DFT-PBEsol predicts that tetragonal TiAgGa2 in P4/mmm, tetragonal has an elastic Debye temperature θ_D of 355.8 K. optB86b-vdW predicts that Ge5Te3Br4 in Imm2 has a crystal density of 5.11 g cm⁻³ and an energy relative to competing phases of 54 meV/atom. DFT-r2SCAN gives orthorhombic Cs2AgF6 in Cmc2_1, orthorhombic a crystal density of 4.57 g cm⁻³ and a crystal binding energy relative to isolated atoms of 3.09 eV/atom. PET-MAD-S 1.6+D3(BJ) (machine-learned potential) predicts that tetragonal GaAl2BN4 in I-42m, tetragonal (+1.6% equibiaxial strain in (100)) has a volume per atom of 9.4 A^3/atom. HSE06+D3 predicts that trigonal sodium hexachlorozirconate in P-31m, trigonal has a calculated smallest direct gap of 4.97 eV and a crystal density of 2.65 g cm⁻³. In the lab, Na2ZrCl6 (P-3m1) shows a density of 2.34 g/cm³. DFT-PBE predicts that tetragonal barium peroxide has a heat of formation of -1.88 eV/atom. In experiments on it, the formation enthalpy is -629.7 kJ/mol (298 K). G0W0 from r2SCAN (with r2SCAN's spin-orbit coupling added) gives monoclinic ZnTaO3F in Pc, monoclinic a minimum vertical band gap from one-shot GW with spin-orbit coupling of 5.79 eV and a calculated G₀W₀+SOC gap difference E_g(direct) − E_g(fundamental) of 0.06 eV. DD-r2SCANH with spin-orbit coupling predicts that rhombohedral Li7BiO6 in R3m, rhombohedral has a minimum direct energy gap less the fundamental gap with the dielectric-dependent hybrid DD-r²SCANH of 0.14 eV. DFT-r2SCAN gives cubic KMgBO3 in P2_13, cubic a maximum thickness-mode coupling k_t² for longitudinal bulk acoustic waves of 0.2 %, a largest d_33 over all crystal orientations of 1.7 pC/N, a maximum longitudinal piezoelectric stress coefficient of 0.10 C/m², a maximum effective transverse piezoelectric coefficient e31,f of 0.10 C/m², a maximum piezoelectric voltage constant g_33 of 33.2 mV m/N and a maximum energy harvesting figure of merit e31,f²/ε of 0.2 GPa. a learned potential, harmonic, on a structure that the potential relaxed and DFT didn't gives monoclinic K6BaP8O20 in C2/m, monoclinic a MLIP-predicted lowest ω_opt(Γ) (< 0 if imaginary) of -29 cm⁻¹, an ω_max(Γ) (MLIP, no LO-TO splitting) of 1344 cm⁻¹, a minimum phonon frequency over cell-doubling q-points with a machine-learned interatomic potential (negative values denote imaginary frequencies) of -47 cm⁻¹, a frequency of the most unstable phonon mode with a machine-learned interatomic potential (negative, or 0 if all modes are stable) of -47 cm⁻¹ and a highest phonon wavenumber calculated with a machine-learning force field of 1348 cm⁻¹. r2SCAN+rVV10 gives orthorhombic Sr7Tl6Br2 in Cmmm, orthorhombic a crystal density of 6.69 g cm⁻³, an energy relative to competing phases of 53 meV/atom, a crystal binding energy relative to isolated atoms of 2.90 eV/atom and a DOS at the Fermi level of 0.31 per eV per atom. DFT-r2SCAN gives rhombohedral ordered AlP0.5As0.5 in R-3m, rhombohedral a lowest optical-branch frequency at the BZ center (negative for an imaginary mode) of 128.5 cm⁻¹.